First-principles data

a test of r2SCAN+U's magnetic order (no splitting calculated) gives Cr$_{2}$ScK$_{4}$F$_{12}$ [Cm] a mean AM spin splitting at the HSE06 level of 0.000 eV.
a test of r2SCAN+U's magnetic order (no splitting calculated) predicts that Co$_{2}$Ca$_{2}$O$_{5}$ [Pnma] has a mean AM spin splitting at the HSE06 level of 0.000 eV.
a study of an altermagnet's splitting in HSE06 (with r2SCAN+U's k-mesh correction) predicts that Ni$_{2}$MgO$_{4}$ [Imma] has a mean AM spin splitting at the HSE06 level of 0.066 eV.
a study of an altermagnet's splitting in HSE06 (with r2SCAN's k-mesh correction) gives Al$_{2}$Co$_{2}$Se$_{2}$S$_{3}$ [C2] a mean AM spin splitting at the HSE06 level of 0.144 eV.
a study of an altermagnet's splitting in HSE06 (with r2SCAN's k-mesh correction) gives Ca2FeAlO5 [Ima2] a mean AM spin splitting at the HSE06 level of 0.010 eV.
a test of r2SCAN's magnetic order (no splitting calculated) predicts that LiScCl3 [P-1] has a mean AM spin splitting at the HSE06 level of 0.000 eV.
a test of r2SCAN+rVV10's magnetic order (no splitting calculated) gives V$_{4}$MgS$_{5}$ [P$\bar{1}$] a mean AM spin splitting at the HSE06 level of 0.000 eV.
a test of r2SCAN+U's magnetic order (no splitting calculated) gives FeRhO4 [I41md] a mean AM spin splitting at the HSE06 level of 0.000 eV.
a study of an altermagnet's splitting in HSE06 (with r2SCAN's k-mesh correction) predicts that Sc$_{2}$MgCl$_{6}$ [Fdd2] has a mean AM spin splitting at the HSE06 level of 0.122 eV.
a test of r2SCAN+U's magnetic order (no splitting calculated) predicts that Cr$_{2}$ScRb$_{4}$F$_{12}$ [Cm] has a mean AM spin splitting at the HSE06 level of 0.000 eV.
a study of an altermagnet's splitting in HSE06 (with r2SCAN's k-mesh correction) predicts that RuCrBaH$_{6}$ [Cc] has a mean AM spin splitting at the HSE06 level of 0.126 eV.
a test of r2SCAN+U+rVV10's magnetic order (no splitting calculated) gives MnPO$_{4}$·H$_{2}$O [C2/c] a mean AM spin splitting at the HSE06 level of 0.000 eV.